Calculated properties

At the HSE06 level, Ac2La6O10NF in Pm shows a theoretical minimum direct energy gap of 3.94 eV and a theoretical band gap including spin-orbit coupling of 3.82 eV.